DFT results

monoclinic Ra2LaMoO6 (C2/m, monoclinic) was studied in r2SCAN+U, where its n(O 2p) per atom summed over filled states equals 5.0 and its normalized first moment of the occupied O 2p projected density of states about the VBM equals -3.20 eV.
Within r2SCAN+U, hexagonal CsPu3F9 (P-6m2, hexagonal) is found to have a n(Cs 5p) per atom summed over filled states of 5.9, a normalized first moment of the occupied Cs 5p projected density of states about the VBM of -9.89 eV, a n(Pu 6d) per atom summed over filled states of 1.0, a normalized first moment of the occupied Pu 6d projected density of states about the VBM of -6.32 eV, a n(Pu 5f) per atom summed over filled states of 5.2 and a normalized first moment of the occupied Pu 5f projected density of states about the VBM of -1.33 eV.
orthorhombic C5H3ClCuN2O2 (Pbcm, orthorhombic) was studied in r2SCAN+rVV10, where its n(Cu 3d) per atom summed over filled states equals 9.2, its normalized first moment of the occupied Cu 3d projected density of states about the VBM equals -2.84 eV, its n(C 2p) per atom summed over filled states equals 2.2, its normalized first moment of the occupied C 2p projected density of states about the VBM equals -6.60 eV, its n(O 2p) per atom summed over filled states equals 4.7 and its normalized first moment of the occupied O 2p projected density of states about the VBM equals -4.78 eV.
Within r2SCAN+rVV10, triclinic C6H18Cl3InO3S3 (P-1, triclinic) is found to have a n(In 5s) per atom summed over filled states of 0.7, a normalized first moment of the occupied In 5s projected density of states about the VBM of -6.31 eV, a n(In 5p) per atom summed over filled states of 0.8, a normalized first moment of the occupied In 5p projected density of states about the VBM of -3.45 eV, a n(H 1s) per atom summed over filled states of 0.6 and a normalized first moment of the occupied H 1s projected density of states about the VBM of -4.93 eV.
Sr2TiO4 (P21/c) was studied in DFT (r2SCAN), where its n(Ti 3d) per atom summed over filled states equals 2.1, its normalized first moment of the occupied Ti 3d projected density of states about the VBM equals -2.10 eV, its n(O 2p) per atom summed over filled states equals 5.1 and its normalized first moment of the occupied O 2p projected density of states about the VBM equals -1.44 eV.
Within DFT (r2SCAN), rhombohedral Y8NSe3S3 (R-3m, rhombohedral) is found to have a n(S 3p) per atom summed over filled states of 4.6 and a centre of gravity of the occupied S 3p states with respect to the Fermi energy of -5.52 eV.
rhombohedral TlLaTeS (R-3m, rhombohedral) was studied in r2SCAN+rVV10, where its n(Te 5s) per atom summed over filled states equals 1.7, its normalized first moment of the occupied Te 5s projected density of states about the VBM equals -10.29 eV, its n(Te 5p) per atom summed over filled states equals 4.5, its normalized first moment of the occupied Te 5p projected density of states about the VBM equals -1.65 eV, its n(S 3p) per atom summed over filled states equals 4.7 and its normalized first moment of the occupied S 3p projected density of states about the VBM equals -2.51 eV.
Within DFT (r2SCAN), triclinic BiInTa2O8 (P-1, triclinic) is found to have a n(In 5p) per atom summed over filled states of 0.7, a normalized first moment of the occupied In 5p projected density of states about the VBM of -3.68 eV, a n(Ta 5d) per atom summed over filled states of 2.3, a normalized first moment of the occupied Ta 5d projected density of states about the VBM of -3.95 eV, a n(O 2p) per atom summed over filled states of 4.9 and a normalized first moment of the occupied O 2p projected density of states about the VBM of -2.61 eV.
C10H22Cl4Cu2N2 (P21/c) was studied in r2SCAN+rVV10, where its n(N 2p) per atom summed over filled states equals 3.1, its normalized first moment of the occupied N 2p projected density of states about the VBM equals -8.78 eV, its n(H 1s) per atom summed over filled states equals 0.6, its normalized first moment of the occupied H 1s projected density of states about the VBM equals -6.54 eV, its n(Cu 3d) per atom summed over filled states equals 9.8 and its normalized first moment of the occupied Cu 3d projected density of states about the VBM equals -0.94 eV.
Within DFT (r2SCAN), tetragonal V2WMn (P4/mmm, tetragonal) is found to have a n(V 3d) per atom summed over filled states of 3.9, a centre of gravity of the occupied V 3d states with respect to the Fermi energy of -1.80 eV, a n(W 5d) per atom summed over filled states of 5.1, a centre of gravity of the occupied W 5d states with respect to the Fermi energy of -2.40 eV, a n(Mn 3d) per atom summed over filled states of 5.8 and a centre of gravity of the occupied Mn 3d states with respect to the Fermi energy of -2.38 eV.
Within r2SCAN+rVV10, monoclinic SbAsTe3 (C2/m, monoclinic) is found to have a n(As 4p) per atom summed over filled states of 3.1, a normalized first moment of the occupied As 4p projected density of states about the VBM of -3.89 eV, a n(Te 5s) per atom summed over filled states of 1.9, a normalized first moment of the occupied Te 5s projected density of states about the VBM of -11.18 eV, a n(Te 5p) per atom summed over filled states of 4.2 and a normalized first moment of the occupied Te 5p projected density of states about the VBM of -2.78 eV.
trigonal Rb3Ca2SnCl9 (P-3m1, trigonal) was studied in r2SCAN+rVV10, where its n(Rb 4p) per atom summed over filled states equals 6.0, its normalized first moment of the occupied Rb 4p projected density of states about the VBM equals -10.40 eV, its n(Sn 5s) per atom summed over filled states equals 1.9, its normalized first moment of the occupied Sn 5s projected density of states about the VBM equals -4.12 eV, its n(Sn 5p) per atom summed over filled states equals 1.3 and its n(Cl 3p) per atom summed over filled states equals 5.7.